Computed values

Within Boltzmann equation in PET-OMat, on a structure that the potential relaxed and DFT didn't, Gd2HfO5 (Cmcm) (temperature: 300) is found to have a mean width of the phonons, as a share of their frequency, at 300 K by the Boltzmann equation in a learned potential of 2.12 %, a share of the lattice thermal conductivity that is tunnelling between modes at 300 K by the Boltzmann equation in a learned potential of 4.41 %, a share of the heat-carrying phonons' scattering that is by four-phonon collisions at 300 K by the Boltzmann equation in a learned potential of 5.2 % and a free path beyond which half of the heat is carried at 300 K by the Boltzmann equation in a learned potential of 46.4 nm. Within Boltzmann equation in PET-OMat, on a structure that the potential relaxed and DFT didn't, RbTl3V2O6 (Pm) (temperature: 300) is found to have a mean width of the phonons, as a share of their frequency, at 300 K by the Boltzmann equation in a learned potential of 9.60 %. Tl2InAsS3 (P213) (temperature: 300) was studied in Boltzmann equation in PET-MAD, on a structure that the potential relaxed and DFT didn't, where its mean width of the phonons, as a share of their frequency, at 300 K by the Boltzmann equation in a learned potential equals 9.83 %.